{"formula": "radium americium oxide Ra5AmO6", "sg": "C2/m", "xc": "DFT-r2SCAN", "electronic density of states N(EF) with SO coupling [per eV per atom]": 0.59}
{"formula": "calcium bismuth gallium oxide CaBiGaO5", "sg": "C2/c", "xc": "DFT-HSE06", "calculated lowest direct bandgap [eV]": 2.74, "bandgap calculated with spin–orbit coupling (SOC) [eV]": 2.72, "calculated Eg^dir (with SOC) [eV]": 2.77}
{"formula": "sulvanite-type Cu3TaS4", "case": "T/K = 300", "xc": "DFT-r2SCAN", "κL [W m⁻¹ K⁻¹]": 4.9, "lattice thermal conductivity κ_pure of isotopically pure material [W m⁻¹ K⁻¹]": 5.0, "lattice thermal conductivity including grain-boundary scattering (100 nm grains) [W m⁻¹ K⁻¹]": 2.7, "phononic thermal diffusivity [mm²/s]": 2.7, "constant-volume volumetric heat capacity ρc_v [MJ/(m³ K)]": 1.81, "anharmonic phonon linewidth as a percentage of phonon frequency (weighted by heat capacity)": 2.4}
{"formula": "Si(001)/Ti5Si3 interface, with Ir segregated at the interface", "xc": "DFT-r2SCAN", "interfacial energy [J/m^2]": 0.34}